With PBEsol, we obtain for Ga7N3SbAs3 (R3) a cell volume (hexagonal axes, 42 atoms) of 736.6 Å³ and a volume per atom of 17.54 Å³.
With r2SCAN, we obtain for BaPtN (P42/mmc) a cell volume (Z = 2) of 126.0 Å³.